## Ni12CuSb3 (P4/mmm)
r2SCAN results
ħω_p: 2.24 eV
rms electron group velocity at E<sub>F</sub>: 2.59 ×10⁵ m/s
ρ<sub>0λ</sub> product: 27.9 ×10⁻¹⁶ Ω m²
plasma frequency along the direction where it is lowest: 1.77 eV
max. plasma freq.: 2.44 eV
ρλ along the most favorable axis: 22.8 ×10⁻¹⁶ Ω m²

## BaGe<sub>6</sub>N<sub>8</sub> (Imm2, no. 44)
an optimally tuned hybrid (PBE-based) results
tuned fraction of short-range exact exchange: 20.8 %
Wannier spread Ω of the orbital used for tuning: 1.68 Å²

## SrLaAg<sub>2</sub>Ga<sub>2</sub> (P-3m1, no. 164), -1.2% uniaxial strain along [11-20]
r2SCAN results
wavenumber of the lowest-lying optical phonon at the Brillouin zone centre (negative if imaginary): 67.44 cm^-1

## alpha-quartz-type GaAsO<sub>4</sub> (P3<sub>1</sub>21, no. 152), point defect Er<sub>Ga</sub>
r2SCAN with HSE06 band edges results
non-4f unpaired-electron count for net charge +1: 1
non-4f unpaired-electron count for net charge 0: 0.00

## beta-HfMo<sub>2</sub>O<sub>8</sub> (C2/c, no. 15), +2% biaxial strain in the (001) plane, other dimensions held
r2SCAN results
calculated lowest direct bandgap: 3.338 eV

## Sc<sub>2</sub>InSe (P6<sub>3</sub>/mmc, no. 194)
PET-OMat-S (machine-learned potential) results
enthalpy of formation: -0.98 eV per atom

## Ca<sub>7</sub>TiN<sub>6</sub> (Ibam, no. 72)
HSE06 results
calculated bandgap energy: 2.19 eV

## YInSe<sub>3</sub> (R3m, no. 160), 2D form, 1 layer
r2SCAN+D3(BJ) results
remark: doubtful
conduction band minimum below the vacuum level: 4.32 eV

## Ni3Mn2W(PO4)6 (P1)
r2SCAN+U results
electron effective mass m<sub>n</sub>* (density of states): 3.3 m_0
effective DOS N<sub>c</sub> (T = 300 K): 1.5e+20 per cm³
energy of the next same-spin conduction band above the lowest conduction band: 0.24 eV
separation between E<sub>c</sub>↑ and E<sub>c</sub>↓: 2.18 eV
m<sub>h</sub>*: 4.3 m_0
DOS effective mass m*<sub>DOS</sub> (holes): 3.8 m_0

## SrZn<sub>2</sub>O<sub>3</sub> (Immm, no. 71)
HSE06 results
remark: without LO-TO splitting
highest-frequency Γ mode without LO–TO splitting: 589 cm^-1

## Mg8MoCd7GaSn15As32 (P1)
r2SCAN+rVV10 results
enthalpy of formation: -0.26 eV per atom

## PbTi3O7 (P21/m), at 300 K
r2SCAN results
median v<sub>g</sub> of heat-carrying phonons along the κ<sub>max</sub> direction: 2.1 km/s
median phonon scattering time for heat-carrying modes in the direction of best heat conduction: 2.2 ps

## PbUSn<sub>2</sub>S<sub>6</sub> (R3, no. 146)
r2SCAN+rVV10 results
electron effective mass m<sub>n</sub>* (density of states): 28 m_0
effective DOS N<sub>c</sub> (T = 300 K): 3.7e+21 per cm³
energy difference between the first and second conduction bands: 0.13 eV
m<sub>h</sub>*: 2.0 m_0
DOS effective mass m*<sub>DOS</sub> (holes): 1.9 m_0
valence band effective density of states N<sub>v</sub> at room temperature: 6.8e+19 per cm³

## ThCu<sub>2</sub>P<sub>2</sub> (P-3m1, no. 164)
r2SCAN results
distance to the convex hull: 27 meV/atom
E<sub>coh</sub>: 4.98 eV per atom
density ρ: 7.74 g/cm3
SOC-corrected formation energy: -0.874 eV per atom

## CaLa<sub>3</sub>Y<sub>2</sub>Se<sub>6</sub> (C2/m, no. 12)
r2SCAN+rVV10 results
electric field gradient V<sub>zz</sub> at Ca: -0.18 ×10²¹ V/m²
calcium electric field gradient (EFG) asymmetry parameter: 0.92
modulus of the calcium nuclear quadrupole coupling e²Qq/h: 0.179 MHz
highest nuclear quadrupole resonance frequency of calcium: 0.035 MHz
electric field gradient V<sub>zz</sub> at Y: 0.41 ×10²¹ V/m²
yttrium electric field gradient (EFG) asymmetry parameter: 0.38

## Rb<sub>2</sub>Mg<sub>2</sub>S<sub>3</sub> (C2/m, no. 12)
r2SCAN+rVV10 results
shear modulus: 15.6 GPa
tensile modulus: 40.3 GPa
Poisson's ratio ν: 0.29
density ρ: 2.76 g/cm3
inverse volume compressibility: 31.4 GPa
A<sub>U</sub>: 0.84

## trigonal SrZn<sub>2</sub>As<sub>2</sub>(10-11)/tetragonal Sr<sub>4</sub>P<sub>2</sub>O(110) interface
r2SCAN+rVV10 with HSE06 band edges results
VBM of SrZn<sub>2</sub>As<sub>2</sub> relative to Sr<sub>4</sub>P<sub>2</sub>O: 0.47 eV
CBM of SrZn<sub>2</sub>As<sub>2</sub> relative to Sr<sub>4</sub>P<sub>2</sub>O: -0.35 eV

## GaSCl (Pmn2<sub>1</sub>, no. 31)
r2SCAN+rVV10 results
electric field gradient V<sub>zz</sub> at Ga: -3.71 ×10²¹ V/m²
gallium electric field gradient (EFG) asymmetry parameter: 0.22
modulus of the gallium nuclear quadrupole coupling e²Qq/h: 15.4 MHz
highest nuclear quadrupole resonance frequency of gallium: 7.74 MHz
electric field gradient V<sub>zz</sub> at S: -9.21 ×10²¹ V/m²
sulfur electric field gradient (EFG) asymmetry parameter: 0.01

## Rb2Na3ReO6 (C2/m), Ba on Rb's site
r2SCAN with HSE06 band edges results
remark: further charges may be stable
ZPL (h⁺ capture at q = 0): 2.56 eV
reorganization energy for hole capture by the q = 0 defect: 0.84 eV
average phonon energy for hole capture in charge state 0: 73 meV
classical nonradiative hole-trapping barrier (defect charge 0 before capture): 0.88 eV
emission peak energy for radiative hole capture in charge state 0: 1.72 eV

## MoFe<sub>11</sub>C<sub>4</sub> (P1, no. 1)
r2SCAN results
on-site magnetic moment m_Mo: -0.18 μ_B

## Bi<sub>2</sub>GeSe<sub>4</sub> (R3m, no. 160)
HSE06 + spin-orbit coupling results
intrinsic Seebeck coefficient at room temperature with DOS scattering: 67 μV/K
intrinsic Seebeck coefficient at 600 K with DOS scattering: -17 μV/K
intrinsic Seebeck coefficient at 900 K with DOS scattering: -49 μV/K

## Ta5Nb4Pt (P4/mmm), (110) surface, 9.3 Å film
PBEsol results
work function: 4.69 eV

## Y3In (Immm)
r2SCAN results
ħω_p: 3.13 eV
rms electron group velocity at E<sub>F</sub>: 3.60 ×10⁵ m/s
ρ<sub>0λ</sub> product: 19.2 ×10⁻¹⁶ Ω m²
plasma frequency along the direction where it is lowest: 2.95 eV
max. plasma freq.: 3.47 eV
ρλ along the most favorable axis: 16.9 ×10⁻¹⁶ Ω m²

## La<sub>3</sub>Cu<sub>4</sub>Si<sub>4</sub> (Immm, no. 71)
r2SCAN results
cell volume per atom: 19.4 Å3/atom